Q: What does r²SCAN give for Cd3ZnS2Te2 (P3m1) (at 1.5 GPa)?
A: The min. optical phonon freq. at Γ (imag. as negative) is 21.80 1/cm.

Task: estimate the r²SCAN + SOC result for PaLi3Ge2Se6 (C2/m).
Answer: energy separation of the spin-split valence bands 0.00 meV, valence-band spin-splitting constant 0.00 eV Å, conduction band spin-splitting energy 0.00 meV and k-linear conduction-band spin-splitting coefficient 0.00 eV Å

Task: estimate the r²SCAN+rVV10 result for In5P3S3 (Pmm2) (T = 300 K).
Answer: median speed of the phonons responsible for heat conduction along the hardest heat-flow direction 1.4 km/s and median relaxation time τ of the heat carriers in the most thermally resistive direction 36 ps

Q: What does r²SCAN give for Pt2SmSi2(103) surface (P4/nmm)?
A: The work function Φ is 4.17 eV.

Task: estimate the r²SCAN result for Mo2LuRbO8 (P-3m1).
Answer: E_above_hull 15 meV atom⁻¹, atomization energy per atom 5.86 eV atom⁻¹ and crystal density 4.14 g/cm3

Task: estimate the r²SCAN+rVV10 result for Sn4Se3S (P2/c).
Answer: average Bader volume per Sn atom 23.3 Å3, average Bader volume per Se atom 29.9 Å3 and average Bader volume per S atom 27.0 Å3

Task: estimate the HSE06 result for Na3LiPb3O8 (R-3m).
Answer: theoretical E_g 2.15 eV

Q: What does r²SCAN shifted to the HSE06 gap + SOC give for α-Bi2O5Se?
A: The refractive index n_a at 589 nm is 2.26, the b-axis refractive index at 589 nm is 2.30 and the refractive index n in the crystallographic c direction at λ = 589 nm is 2.36.

Task: estimate the r²SCAN result for Ba3Ni2Sn7 (Cmmm).
Answer: unscreened Drude ħω_p 3.70 eV, smallest principal value of unscreened ħω_p 2.37 eV, lowest plasmon frequency 11.58 eV, quasi-static Q_LSPR (−ε_1/ε_2) at 633 nm 0.06, solar-weighted absorptance of an optically thick sample 41 % and light transmittance τ_v of a 10 nm layer 27 %

Q: What does RPA+ on HSE06's orbitals give for P migration by the interstitial mechanism in ZnSe (zinc-blende, charge -1) (remark: this method missed its lab check)?
A: The ΔE_m for three-dimensional migration is 0.76 eV.

Task: estimate the GGA-PBEsol result for Al4P3As (R3m) (-1% biaxial strain in the (0001) plane).
Answer: min. optical phonon freq. at Γ (imag. as negative) 66.05 1/cm, directionally averaged lattice thermal conductivity κ_L at 300 K 42.50 W/m-K, 300 K lattice thermal conductivity (LTC) transverse to the c axis 49.78 W/m-K and average κ_L at 300 K (isotopically pure) 42.50 W/m-K

Task: estimate the r²SCAN result for CuPt2Co (P4/mmm).
Answer: magnetisation μ_0M 0.58 T and spin polarisation at the Fermi level -49 %